Simulation summary

Formula & Symmetry & System & Functional & Calculated energy gap [eV] \\
\hline
rhombohedral CdGa$_4$P$_4$S & No. 160 & - & HSE06 & 2.43 \\
tetragonal MgGa$_6$Al & No. 123 & under 7.5 GPa & OFR2 & 0.00 \\
orthorhombic RbBePO$_4$ & No. 33 & - & HSE06 & 6.98 \\
triclinic Ba5BiIr4O18 & P1 & - & r2SCANh & 1.39 \\
orthorhombic Ca$_2$Pd$_4$Ge$_3$ & No. 64 & - & r2SCAN & 0.00 \\
rhombohedral Ti$_3$VC$_2$N$_2$ & No. 166 & - & HISS & 0.00 \\
triclinic C$_{10}$H$_{14}$O$_4$Pt & No. 2 & under 2 GPa & rVV10 & 2.14 \\
tetragonal Pb$_3$Sn$_2$S$_3$Se$_2$(100) surface & No. 107 & film 8.4 angstroms in thickness & r2SCAN & 1.12 \\